Calculated properties

At the DFT-r2SCAN level, In3GaO6 (space group Ia-3) shows a specific heat at 300 K of 0.390 J/(g K).
According to DFT-r2SCAN, InAuCuPd (space group F4̄3m) has a states at Fermi level with spin-orbit coupling of 0.32 per eV per atom.
According to DFT-r2SCAN, isokite (CaMgPO₄F) has a quadrupole coupling size (Mg) of 9.59 MHz, a highest NQR line (Mg) of 2.82 MHz, a field gradient Vzz (P) of -0.50 ×10²¹ V/m², a field gradient's asymmetry (P) of 0.46, a field gradient Vzz (F) of -3.54 ×10²¹ V/m² and a field gradient's asymmetry (F) of 0.59.
At the HSE06 with spin-orbit coupling where it matters, at 300 K level, Ag₈SF₆ (space group R3̄) shows a density-of-states mass of the holes in HSE06 of 3.42 mₑ and a density-of-states mass of the electrons in HSE06 of 0.40 mₑ.
At the DFT-HSE06 level, barium on the gold site (BaAu) in Au₃K₃Sb₂ (space group R3̄m) (remark: further charges may be stable) shows a transition level above valence band (+1/0) of 1.38 eV and a transition level below conduction band (+1/0) of 0.01 eV.
According to r2SCAN+rVV10 shifted to the HSE06 gap, PuSbI₆ (space group C2) has a refractive index at long wavelengths of 2.24, an electronic permittivity of 5.00, a refractive index at 589 nm of 2.35, a birefringence at long wavelengths of 0.045, a birefringence at 589 nm of 0.056 and an onset of direct absorption at 1 per μm of 2.82 eV.
According to r2SCAN+D3(BJ), LaBrI₂ (space group Cmcm) has a volume of 37 Å³/atom.
According to DFT-r2SCAN, Zr₈C₅N₃ (space group R3̄m) has a plasma frequency of 5.70 eV, a rms Fermi velocity of 8.72 ×10⁵ m/s, a resistivity times mean free path of 13.3 ×10⁻¹⁶ Ω m², a lowest plasma frequency of 5.64 eV, a highest plasma frequency of 5.73 eV and a resistivity times mean free path along best axis of 13.2 ×10⁻¹⁶ Ω m².
According to r2SCAN+rVV10, a film of Fd3̄m HfW₂(110) on Cmcm ScGe(001) has a work of separation of 3.85 J/m², a shortest distance across of 2.46 Å and a contact potential of -0.04 eV.
According to r2SCAN with HSE06 band edges, B vacancy in Pb6B10O21 (space group P-1) (site 2i at 0.28 0.83 0.24, in the growth that favours it most) (remark: further charges may be stable) has a formation energy with Fermi level in mid gap of 1.81 eV.
At the DFT-HSE06 level, the (010) surface of Mg2SiO4 (space group Fddd) (11.6 Å film) shows a mean distance to the nearest neighbour of 1.728 Å, a distance between the film's outermost nuclei of 11.11 Å and a shortest distance between two atoms of 1.601 Å.
According to DFT-r2SCAN, Co2Ni9Zn (space group P4/mmm) (remark: metallic, and in good metals electrons carry most of the heat) has a bulk over shear modulus of 2.16, a longitudinal sound speed of 6.05 km/s, a transverse sound speed of 3.24 km/s, a mean sound speed of 3.62 km/s, a Debye temperature of 488 K and a minimum lattice thermal conductivity of 1.4 W/(m K).